Computed values

[SG4] Sc2MgSi2 (P4/mbm): conventional cell volume = 182.0 Å³, number of atoms in the cell = 10
[r2SCAN+U] B1 MnO: conventional cell volume (Z = 4) = 87.68 Å³
[GGA-PBE] Y3NiC4 (Immm): conventional cell volume = 217.6 Å³, number of formula units Z = 2, volume per atom = 13.60 Å³
[MACE-MPA-0 (machine-learned potential)] In5GaN6 (Pmm2): conventional cell volume (12 atoms) = 184.3 Å³, volume per atom = 15.35 Å³
[r2SCAN meta-GGA] Na2ThAg2Se4 (C2/m): conventional cell volume = 457.9 Å³, number of formula units Z = 2, volume per atom = 25.44 Å³
[r2SCAN+rVV10] (AsH3)(H2S)3(As4S4)4 (P1): conventional cell volume = 999.0 Å³, number of formula units Z = 1
[GGA-PBEsol] WCu4 (I4/m): conventional cell volume = 122.6 Å³, number of atoms in the cell = 10, volume per atom = 12.26 Å³
[SevenNet-l3i5 (machine-learned potential)] AlBiO4 (Cmmm): conventional cell volume (12 atoms) = 140.0 Å³, volume per atom = 11.67 Å³
[DFT-LDA] AlSiGeTaO8 (I-4m2): conventional cell volume = 237.3 Å³, number of formula units Z = 2
[r2SCAN meta-GGA] K2LiAg3V2O8 (P-4): conventional cell volume (Z = 1) = 234.0 Å³
[r2SCAN meta-GGA] Y6PdAl (I4/mmm): conventional cell volume (Z = 2) = 453.8 Å³, volume per atom = 28.36 Å³
[r2SCAN meta-GGA] Fe2CoNi9 (P4/mmm): conventional cell volume (12 atoms) = 129.6 Å³
[GGA-PBEsol] Pb4Sn2Nb2O13 (Imm2): conventional cell volume (Z = 2) = 596.3 Å³
[HSE06 hybrid DFT] NbFe2In (Fm-3m): conventional cell volume = 223.5 Å³, number of atoms in the cell = 16
[GGA-PBE] SrPbDySbO6 (F-43m): conventional cell volume = 596.4 Å³, number of atoms in the cell = 40
[r2SCAN-L] V6N (P-31m): conventional cell volume = 87.39 Å³, number of formula units Z = 1
[r2SCAN meta-GGA] HfBeGe (P6_3/mmc): conventional cell volume = 87.72 Å³, number of formula units Z = 2, volume per atom = 14.62 Å³
[r2SCAN meta-GGA] TiSi2C3 (P3m1): conventional cell volume = 135.0 Å³, number of formula units Z = 2
[HSE06 hybrid DFT] Ca2InIO6 (R3): conventional cell volume (hexagonal axes) = 464.1 Å³, number of atoms in the cell = 30
[r2SCAN meta-GGA] Rh5Pd (P4/mmm): conventional cell volume = 83.52 Å³, number of atoms in the cell = 6, volume per atom = 13.92 Å³
[r2SCAN meta-GGA] Ta2WVC4 (Amm2): conventional cell volume = 171.6 Å³, number of atoms in the cell = 16
[GGA-PBEsol] V5C4 (I4/m): conventional cell volume = 172.4 Å³, number of formula units Z = 2, volume per atom = 9.580 Å³
[GGA-PBE] ScIrCo (Pnma): conventional cell volume = 192.5 Å³, number of atoms in the cell = 12, volume per atom = 16.04 Å³
[r2SCAN meta-GGA] VMo4Sn (Cmmm): conventional cell volume (Z = 2) = 192.0 Å³
[r2SCAN meta-GGA] CsZnInTe3 (Amm2): conventional cell volume = 1836 Å³, number of formula units Z = 8
[SevenNet-0+D3(BJ) (machine-learned potential)] GaLuO3 (P2/m): conventional cell volume (Z = 2) = 176.7 Å³, volume per atom = 17.67 Å³
[HSE06+D3] BaOBr (C2/m): conventional cell volume (Z = 4) = 315.7 Å³, volume per atom = 26.31 Å³
[DFT-LDA] L12 ScIr3 (Pm-3m): conventional cell volume = 57.97 Å³, number of atoms in the cell = 4
[GGA-PBEsol] beta-Sn3N4 (P63/m): conventional cell volume = 232.0 Å³, number of atoms in the cell = 14
[r2SCAN meta-GGA] Cu2Si (I4_1/amd): conventional cell volume = 285.6 Å³, number of formula units Z = 8
[PET-OMAD-S+D3(BJ) (machine-learned potential)] AlZn3GaSe6 (R3m): conventional cell volume (hexagonal axes) = 713.2 Å³, number of atoms in the cell = 33
[DFT-LDA] Ga2AlN3 (P3m1): conventional cell volume = 65.25 Å³, number of atoms in the cell = 6